DFT results

DFT (LDA) run on P2WO6 (Cmce) finished: unit cell volume (36 atoms) = 482.1 Å³
r2SCAN+rVV10 run on Sn2In2Te5 (P-3m1) (remark: doubtful: two programs disagree under rev-vdW-DF2) finished: volume of the unit cell = 285.7 Å³, number of atoms in the cell = 9
DFT (LDA) run on Li6SbO5I (F-43m) finished: conventional cell volume = 646.1 Å³, number of atoms in the cell = 52
SCAN+rVV10 run on Ta2Se (P4/nmm) finished: cell volume (6 atoms) = 112.8 Å³
DFT-r2SCAN run on Nd3AlGe3 (Cmcm) finished: unit cell volume (Z = 4) = 663.9 Å³
PET-OMat-S (machine-learned potential) run on WCo4Cu (F-43m) finished: conventional cell volume (Z = 4) = 277.5 Å³, volume per atom = 11.56 Å³
DFT-r2SCAN run on MgVRuRh (F-43m) finished: cell volume V (Z = 4) = 220.3 Å³
AM05 run on FeSi-type OsSi (P2_13) finished: conventional cell volume (Z = 4) = 105.7 Å³
DFT-PBEsol run on SnSiO4 (I4_1/a) finished: cell volume = 234.7 Å³, number of formula units Z = 4
vdW-DF2 run on Cs2PtF6 (Fm-3m) finished: unit-cell volume = 763.2 Å³, number of formula units Z = 4
DFT-PBEsol run on Ir3Rh (Pm-3m) finished: unit cell volume (Z = 1) = 55.60 Å³, volume per atom = 13.90 Å³
DFT (LDA) run on Hf2CB (I4_1/amd) finished: unit cell volume (16 atoms) = 202.6 Å³
rev-vdW-DF2 run on Mn2SbP2 (P6_3/mmc) finished: conventional cell volume (10 atoms) = 155.7 Å³, volume per atom = 15.57 Å³
DFT-PBEsol run on BaSrZnAs2 (Cmc2_1) finished: unit-cell volume (Z = 4) = 556.0 Å³
DFT (LDA) run on Ge2SiN4 (P21/m) finished: cell volume (Z = 2) = 158.5 Å³
r2SCAN+rVV10 run on HI (C2/c) finished: unit cell volume = 889.3 Å³, number of atoms in the cell = 32, volume per atom = 27.79 Å³